DFT results

LaFe2Ga (space group P63/mmc), no spin
functional: r2SCAN meta-GGA
V/N: 18.6 Å3/atom

Cs3PdBr5 (space group P4/mbm)
functional: r²SCAN+rVV10
E above hull: 26 meV/atom
cohesive energy E_c: 3.09 eV atom⁻¹
ρ: 4.33 g/cc